First-principles data

| crystal | symmetry | case | method | result |
|---|---|---|---|---|
| Co1 In1 Zn1 | Pmmm | - | r²SCAN | lightness (L*) 79; CIELAB red-green coordinate a* 0.00; color parameter b* 5; chroma in the CIE L*a*b* colour space 5 |
| F1 H3 K2 Mg1 | Immm | (001) facet, 13.3 Å film | HSE06 | film thickness measured between the outermost atomic centers 10.76 Å; shortest nearest-neighbor distance 1.998 Å |
| Ge1 O6 V2 | P$\bar{1}$ | - | r²SCAN+U | volume increase of the Li-filled structure relative to the unfilled host 4.0 %; average Li intercalation voltage 2.98 V; decomposition energy after filling with lithium (negative if stable) 36 meV atom⁻¹; mean lithium binding energy at interstitial sites 2.98 eV |
| C24H20I2N4O10 | P-1 | - | r²SCAN+rVV10 | valence-band separation E$_{v1}$ − E$_{v2}$ 0.73 eV |
| Pm-3m ZrIr3(110) on Ia-3 Gd2O3(110) | - | - | r²SCAN+rVV10 | minimum interfacial distance 2.02 Å; interface dipole (ID) 2.47 eV |
| Mg1 Zr2 | R$\bar{3}$m | (01$\bar{1}$2) facet, terminated by a half layer of Mg over Zr | r²SCAN | surface relaxation Δz of the outer Mg atoms (relative to the slab center, outward positive) -0.11 Å |
| Co6 Fe6 P7 Y2 | P$\bar{6}$ | - | r²SCAN | orbital-resolved DOS at E$_F$ for Y 4d (eV⁻¹ per Y atom) 0.27; orbital-resolved DOS at E$_F$ for Fe 3d (eV⁻¹ per Fe atom) 0.58; orbital-resolved DOS at E$_F$ for Co 3d (eV⁻¹ per Co atom) 0.50; orbital-resolved DOS at E$_F$ for P 3p (eV⁻¹ per P atom) 0.091 |
| Ge1 Hf1 Ni1 | F$\bar{4}$3m | - | r²SCAN | frequency ω of the strongest infrared-active mode 246 cm^-1; I$_{IR}$ of the strongest band 735 km/mol; IR intensity summed over all modes 769 km/mol; highest polar LO phonon frequency 274 cm^-1 |
| Au4 Ba3 | Cmcm | - | r²SCAN | DOS at the Fermi level (SOC included) 0.60 per eV per atom |
| η-manganese(II) nitride | - | at 300 K | r²SCAN | median free path of the heat carriers 24 nm; κ-weighted median phonon speed 3.0 km/s; median relaxation time of heat-carrying phonons 10 ps |
| SnO/PtTeS bilayer | - | - | r²SCAN+rVV10 | E$_{bind}$ 14.9 meV Å⁻²; d$_{interlayer}$ 3.37 Å; interfacial dipole shift -0.658 eV |
| Ca1 Ni4 Sb12 | Im$\bar{3}$ | - | r²SCAN | optical reflectivity R at 450 nm 57 %; optical reflectivity R at 550 nm 58 %; optical reflectivity R at 633 nm 58 %; optical reflectivity R at 650 nm 59 % |
| Rh1 W1 | P4/mmm | (101) facet, 8.9 Å film | PET-OMAD-S (machine-learned potential) | surface energy 2.6 J/m² |
| ordered Sr$_3$SbAs$_{0.5}$P$_{0.5}$ | P2$_1$/c | - | r²SCAN+rVV10 | c$_v$ at 298 K 0.276 J g⁻¹ K⁻¹ |
| Ga1 Ge2 Si13 W8 | Imm2 | far pair | r²SCAN+SOC | mean density of states in a window of roughly ±0.4 eV centred on E$_F$ 0.192 states/eV per atom |
| Ba1 Ca1 Ga3 | Cmcm | - | r²SCAN+rVV10 | computed energy gap 0.0 eV |